Calculations on GaO3Sn [No. 162] (along: 0 0 1) with DFT-PBEsol yield an ideal tensile strength of 9.5 GPa.